crystal & space group & method & result \\
\hline
Ni$_3$RhIr & P-1 & r2SCAN meta-GGA & principal EFG component V$_{zz}$ at the Rh site 1.44 ×10²¹ V/m² \\
PbBiS2F & P4/nmm & r2SCAN+rVV10 & principal EFG component V$_{zz}$ at the Pb site 13.3 ×10²¹ V/m²; Pb-site field-gradient asymmetry parameter 0.00; principal EFG component V$_{zz}$ at the Bi site -49.3 ×10²¹ V/m²; Bi-site field-gradient asymmetry parameter 0.00; magnitude of e²qQ/h at the Bi site 503 MHz; highest NQR transition frequency for Bi 83.8 MHz \\
ordered Ge$_{0.125}$Si$_{0.875}$O$_2$ & P3$_1$21 & r2SCAN meta-GGA & principal EFG component V$_{zz}$ at the Ge site 1.43 ×10²¹ V/m²; Ge-site field-gradient asymmetry parameter 0.66; magnitude of e²qQ/h at the Ge site 6.76 MHz; highest NQR transition frequency for Ge 1.09 MHz \\
Zr$_3$Ti$_3$GeSi$_2$ & P-62m & r2SCAN meta-GGA & principal EFG component V$_{zz}$ at the Si site 1.80 ×10²¹ V/m²; Si-site field-gradient asymmetry parameter 0.00 \\
Na$_3$Pm$_3$HfS$_8$ & R-3m & r2SCAN+rVV10 & principal EFG component V$_{zz}$ at the Na site -0.158 ×10²¹ V/m²; Na-site field-gradient asymmetry parameter 0.70; magnitude of e²qQ/h at the Na site 0.397 MHz; highest NQR transition frequency for Na 0.214 MHz; principal EFG component V$_{zz}$ at the Hf site 0.53 ×10²¹ V/m²; Hf-site field-gradient asymmetry parameter 0.00 \\
Mg2RhGeSi & C2/m & r2SCAN meta-GGA & principal EFG component V$_{zz}$ at the Si site 2.53 ×10²¹ V/m²; Si-site field-gradient asymmetry parameter 0.48 \\
TaNb$_4$Pt & P2$_1$/m & r2SCAN meta-GGA & principal EFG component V$_{zz}$ at the Ta site 13.4 ×10²¹ V/m²; magnitude of e²qQ/h at the Ta site 1027 MHz; highest NQR transition frequency for Ta 219 MHz \\
ZrInAl & I41/amd & r2SCAN meta-GGA & principal EFG component V$_{zz}$ at the Zr site -3.09 ×10²¹ V/m²; Zr-site field-gradient asymmetry parameter 0.76; magnitude of e²qQ/h at the Zr site 13.1 MHz; highest NQR transition frequency for Zr 3.62 MHz; principal EFG component V$_{zz}$ at the In site 10.8 ×10²¹ V/m²; In-site field-gradient asymmetry parameter 0.85 \\
La$_{12}$Ni$_6$Al & Im-3 & r2SCAN meta-GGA & principal EFG component V$_{zz}$ at the La site -5.92 ×10²¹ V/m²; La-site field-gradient asymmetry parameter 0.67; magnitude of e²qQ/h at the La site 29.5 MHz; highest NQR transition frequency for La 6.03 MHz; principal EFG component V$_{zz}$ at the Ni site 6.78 ×10²¹ V/m²; Ni-site field-gradient asymmetry parameter 0.49 \\
Sc$_2$Ag$_4$Zn$_3$ & Fmmm & r2SCAN meta-GGA & principal EFG component V$_{zz}$ at the Sc site 1.27 ×10²¹ V/m²; Sc-site field-gradient asymmetry parameter 0.34; magnitude of e²qQ/h at the Sc site 6.74 MHz; highest NQR transition frequency for Sc 1.43 MHz; principal EFG component V$_{zz}$ at the Ag site -4.07 ×10²¹ V/m²; Ag-site field-gradient asymmetry parameter 0.76 \\
Ca$_2$Pt$_2$Si & Fdd2 & r2SCAN meta-GGA & principal EFG component V$_{zz}$ at the Ca site 3.58 ×10²¹ V/m²; Ca-site field-gradient asymmetry parameter 0.92; magnitude of e²qQ/h at the Ca site 3.53 MHz; highest NQR transition frequency for Ca 0.688 MHz; principal EFG component V$_{zz}$ at the Si site -2.40 ×10²¹ V/m²; Si-site field-gradient asymmetry parameter 0.82 \\
AgNi$_2$GaF$_8$ & Cmmm & r2SCAN+U & principal EFG component V$_{zz}$ at the Ag site 7.52 ×10²¹ V/m²; Ag-site field-gradient asymmetry parameter 0.81; principal EFG component V$_{zz}$ at the Ni site -1.41 ×10²¹ V/m²; Ni-site field-gradient asymmetry parameter 0.99; magnitude of e²qQ/h at the Ni site 5.53 MHz; highest NQR transition frequency for Ni 3.18 MHz \\
MgSc8S4 & I4/m & r2SCAN meta-GGA & principal EFG component V$_{zz}$ at the Mg site -0.29 ×10²¹ V/m²; Mg-site field-gradient asymmetry parameter 0.00; magnitude of e²qQ/h at the Mg site 1.39 MHz; highest NQR transition frequency for Mg 0.416 MHz; principal EFG component V$_{zz}$ at the S site 0.98 ×10²¹ V/m²; S-site field-gradient asymmetry parameter 0.32 \\
FrAsH & C2/m & r2SCAN+rVV10 & principal EFG component V$_{zz}$ at the H site 1.36 ×10²¹ V/m²; H-site field-gradient asymmetry parameter 0.12; magnitude of e²qQ/h at the H site 0.094 MHz; highest NQR transition frequency for H 0.073 MHz \\
YPd4Sn12 & Im-3 & r2SCAN meta-GGA & principal EFG component V$_{zz}$ at the Y site 0.00 ×10²¹ V/m²; principal EFG component V$_{zz}$ at the Pd site 2.55 ×10²¹ V/m²; Pd-site field-gradient asymmetry parameter 0.00; magnitude of e²qQ/h at the Pd site 40.7 MHz; highest NQR transition frequency for Pd 12.2 MHz; principal EFG component V$_{zz}$ at the Sn site -8.29 ×10²¹ V/m² \\
Rb3Sr2US6 & C2/m & r2SCAN+rVV10 & principal EFG component V$_{zz}$ at the Sr site 3.36 ×10²¹ V/m²; Sr-site field-gradient asymmetry parameter 0.10; magnitude of e²qQ/h at the Sr site 24.8 MHz; highest NQR transition frequency for Sr 4.13 MHz \\
Sb$_2$OSe$_2$ & C2/m & r2SCAN+rVV10 & principal EFG component V$_{zz}$ at the O site -8.34 ×10²¹ V/m²; O-site field-gradient asymmetry parameter 0.28; magnitude of e²qQ/h at the O site 5.16 MHz; highest NQR transition frequency for O 1.53 MHz \\
CeRu2CP & Cmcm & r2SCAN meta-GGA & principal EFG component V$_{zz}$ at the P site -0.08 ×10²¹ V/m²; P-site field-gradient asymmetry parameter 0.23 \\
Y2NiIrAl & Imm2 & r2SCAN meta-GGA & principal EFG component V$_{zz}$ at the Y site -6.84 ×10²¹ V/m²; Y-site field-gradient asymmetry parameter 0.80; principal EFG component V$_{zz}$ at the Ni site 5.56 ×10²¹ V/m²; Ni-site field-gradient asymmetry parameter 0.77; magnitude of e²qQ/h at the Ni site 21.8 MHz; highest NQR transition frequency for Ni 11.9 MHz \\
Zr$_3$Fe & Pnma & r2SCAN meta-GGA & principal EFG component V$_{zz}$ at the Fe site 6.31 ×10²¹ V/m²; Fe-site field-gradient asymmetry parameter 0.40 \\
Mn2Au6Ga & P42/mnm & r2SCAN meta-GGA & principal EFG component V$_{zz}$ at the Mn site 0.78 ×10²¹ V/m²; Mn-site field-gradient asymmetry parameter 0.51; magnitude of e²qQ/h at the Mn site 6.25 MHz; highest NQR transition frequency for Mn 1.79 MHz; principal EFG component V$_{zz}$ at the Ga site -2.70 ×10²¹ V/m²; Ga-site field-gradient asymmetry parameter 0.61 \\
RhSnSbO$_6$ & P4$_2$nm & r2SCAN meta-GGA & principal EFG component V$_{zz}$ at the Rh site 4.67 ×10²¹ V/m²; Rh-site field-gradient asymmetry parameter 0.60; principal EFG component V$_{zz}$ at the Sn site 5.36 ×10²¹ V/m²; Sn-site field-gradient asymmetry parameter 0.95; principal EFG component V$_{zz}$ at the Sb site -5.01 ×10²¹ V/m²; Sb-site field-gradient asymmetry parameter 0.71 \\
silver antimony selenide & C2/c & r2SCAN+rVV10 & principal EFG component V$_{zz}$ at the Ag site -11.5 ×10²¹ V/m²; Ag-site field-gradient asymmetry parameter 0.61; principal EFG component V$_{zz}$ at the Sb site -11.3 ×10²¹ V/m²; Sb-site field-gradient asymmetry parameter 0.48; magnitude of e²qQ/h at the Sb site 149 MHz; highest NQR transition frequency for Sb 42.9 MHz \\
BaYAgTe2Se & Cmcm & r2SCAN+rVV10 & principal EFG component V$_{zz}$ at the Y site 1.50 ×10²¹ V/m²; Y-site field-gradient asymmetry parameter 0.81; principal EFG component V$_{zz}$ at the Te site 12.0 ×10²¹ V/m²; Te-site field-gradient asymmetry parameter 0.20; principal EFG component V$_{zz}$ at the Se site 7.17 ×10²¹ V/m²; Se-site field-gradient asymmetry parameter 0.96 \\
Ag$_4$Au$_3$Sn$_2$ & C2/m & r2SCAN meta-GGA & principal EFG component V$_{zz}$ at the Sn site -7.39 ×10²¹ V/m²; Sn-site field-gradient asymmetry parameter 0.78 \\
LaGaO$_2$S & P4mm & r2SCAN meta-GGA & principal EFG component V$_{zz}$ at the S site 9.19 ×10²¹ V/m²; S-site field-gradient asymmetry parameter 0.00; magnitude of e²qQ/h at the S site 15.4 MHz; highest NQR transition frequency for S 7.71 MHz \\
Pd12Sn3Ge & P4/mmm & r2SCAN meta-GGA & principal EFG component V$_{zz}$ at the Ge site -0.91 ×10²¹ V/m²; Ge-site field-gradient asymmetry parameter 0.00; magnitude of e²qQ/h at the Ge site 4.31 MHz; highest NQR transition frequency for Ge 0.718 MHz \\
RbNa$_2$ScI$_6$ & R3 & r2SCAN+rVV10 & principal EFG component V$_{zz}$ at the Rb site 1.04 ×10²¹ V/m²; Rb-site field-gradient asymmetry parameter 0.00; magnitude of e²qQ/h at the Rb site 3.36 MHz; highest NQR transition frequency for Rb 1.68 MHz; principal EFG component V$_{zz}$ at the Sc site -0.21 ×10²¹ V/m²; Sc-site field-gradient asymmetry parameter 0.00 \\
CaAg$_2$Zn$_4$ & I4/mmm & r2SCAN meta-GGA & principal EFG component V$_{zz}$ at the Ag site -3.72 ×10²¹ V/m²; Ag-site field-gradient asymmetry parameter 0.00; principal EFG component V$_{zz}$ at the Zn site -2.24 ×10²¹ V/m²; Zn-site field-gradient asymmetry parameter 0.18; magnitude of e²qQ/h at the Zn site 6.60 MHz; highest NQR transition frequency for Zn 1.97 MHz \\
FeF2·2H2O & C2/m & r2SCAN+U+rVV10 & principal EFG component V$_{zz}$ at the Fe site 19.8 ×10²¹ V/m²; Fe-site field-gradient asymmetry parameter 0.38; principal EFG component V$_{zz}$ at the O site -14.9 ×10²¹ V/m²; O-site field-gradient asymmetry parameter 0.63; magnitude of e²qQ/h at the O site 9.21 MHz; highest NQR transition frequency for O 2.59 MHz \\
Sc$_{12}$Co$_6$Bi & Im-3 & r2SCAN meta-GGA & principal EFG component V$_{zz}$ at the Sc site -2.59 ×10²¹ V/m²; Sc-site field-gradient asymmetry parameter 0.20; magnitude of e²qQ/h at the Sc site 13.8 MHz; highest NQR transition frequency for Sc 2.94 MHz; principal EFG component V$_{zz}$ at the Co site 6.54 ×10²¹ V/m²; Co-site field-gradient asymmetry parameter 0.41 \\
CsEuMgSe$_3$ & Cmcm & r2SCAN+rVV10 & principal EFG component V$_{zz}$ at the Cs site 3.82 ×10²¹ V/m²; Cs-site field-gradient asymmetry parameter 0.16; magnitude of e²qQ/h at the Cs site 0.317 MHz; highest NQR transition frequency for Cs 0.068 MHz; principal EFG component V$_{zz}$ at the Mg site -1.04 ×10²¹ V/m²; Mg-site field-gradient asymmetry parameter 0.58 \\